{"formula": "ordered Ga0.5Al0.5BP2", "sg": "Amm2", "case": "-2% biaxial strain in the (001) plane", "xc": "vdW-DF2", "calculated minimum vertical band gap [eV]": 1.165}
{"formula": "CaCu2GeTe4", "sg": "I-42m", "case": "-0.8% biaxial strain in the (100) plane", "xc": "HSE06", "wavenumber of the lowest-lying optical phonon at the Brillouin zone centre (negative if imaginary) [1/cm]": 27.49}
{"formula": "GeLaORh", "sg": "P4/nmm", "xc": "HSE06", "calculated energy gap [eV]": 0.00}
{"formula": "BiCrIrO6", "sg": "P42nm", "xc": "r2SCAN+U", "C11 [GPa]": 221, "C12 [GPa]": 166, "C13 [GPa]": 130, "C33 [GPa]": 422, "C44 [GPa]": 84.2, "C66 [GPa]": 193}